Simulation summary

According to HSE06+SOC, valence-band holes in magnesium metastannate (MgSnO₃) in I4/mcm has a Seebeck coefficient at 600 K (doping 1e+18 per cm³) of 857 μV/K, a Seebeck coefficient at 600 K (doping 1e+19 per cm³) of 659 μV/K, a Seebeck coefficient at 600 K (doping 1e+20 per cm³) of 460 μV/K and a Seebeck coefficient at 600 K (doping 1e+21 per cm³) of 261 μV/K.

At the HSE06+SOC level, conduction electrons in Ba₂PtO₃ in Immm shows a Seebeck coefficient at 600 K (doping 1e+18 per cm³) of -672 μV/K, a Seebeck coefficient at 600 K (doping 1e+19 per cm³) of -474 μV/K, a Seebeck coefficient at 600 K (doping 1e+20 per cm³) of -279 μV/K and a Seebeck coefficient at 600 K (doping 1e+21 per cm³) of -100 μV/K.

At the r2SCAN+SOC level, valence-band holes in Ba₃Ti₂O₇ in Fmm2 (remark: The holes are so heavy that they may hop rather than move in bands, which the calculation assumes) shows a Seebeck coefficient at 600 K (doping 1e+18 per cm³) of 841 μV/K, a Seebeck coefficient at 600 K (doping 1e+19 per cm³) of 643 μV/K, a Seebeck coefficient at 600 K (doping 1e+20 per cm³) of 445 μV/K and a Seebeck coefficient at 600 K (doping 1e+21 per cm³) of 246 μV/K.

At the r2SCAN+SOC level, valence-band holes in Ca₂GeB₂O₇ in P4̄2₁m (remark: The holes are so heavy that they may hop rather than move in bands, which the calculation assumes) shows a Seebeck coefficient at 600 K (doping 1e+18 per cm³) of 880 μV/K, a Seebeck coefficient at 600 K (doping 1e+19 per cm³) of 682 μV/K, a Seebeck coefficient at 600 K (doping 1e+20 per cm³) of 483 μV/K and a Seebeck coefficient at 600 K (doping 1e+21 per cm³) of 285 μV/K.

At the HSE06+SOC level, conduction electrons in orthorhombic cadmium orthostannate shows a Seebeck coefficient at 600 K (doping 1e+18 per cm³) of -380 μV/K, a Seebeck coefficient at 600 K (doping 1e+19 per cm³) of -192 μV/K and a Seebeck coefficient at 600 K (doping 1e+20 per cm³) of -60 μV/K.

At the HSE06+SOC level, electrons in Sr2Ca2BiSbO in I4mm shows a Seebeck coefficient at 600 K (doping 1e+18 per cm³) of -420 μV/K, a Seebeck coefficient at 600 K (doping 1e+19 per cm³) of -229 μV/K and a Seebeck coefficient at 600 K (doping 1e+20 per cm³) of -83 μV/K.

According to r2SCAN+SOC, conduction electrons in TiNiGe in Pnma (remark: The undoped crystal's own electrons and holes change the coefficient by 10 μV/K or more up to 10²⁰ per cm³ at 300 K, up to 10²¹ at 600 K and up to 10²¹ at 900 K, and the second set's often at heavier doping and lower temperature too. Those values hang on the overlap, and on giving electrons and holes the same relaxation time. HSE06 gives these bands no gap) has a Seebeck coefficient at 600 K (doping 1e+18 per cm³) of -33 μV/K, a Seebeck coefficient at 600 K (doping 1e+19 per cm³) of -34 μV/K, a Seebeck coefficient at 600 K (doping 1e+20 per cm³) of -40 μV/K and a Seebeck coefficient at 600 K (doping 1e+21 per cm³) of -76 μV/K.

According to HSE06+SOC, valence-band holes in indium(III) sulfide (In₂S₃) in I4₁md has a Seebeck coefficient at 600 K (doping 1e+18 per cm³) of 703 μV/K, a Seebeck coefficient at 600 K (doping 1e+19 per cm³) of 505 μV/K, a Seebeck coefficient at 600 K (doping 1e+20 per cm³) of 310 μV/K and a Seebeck coefficient at 600 K (doping 1e+21 per cm³) of 128 μV/K.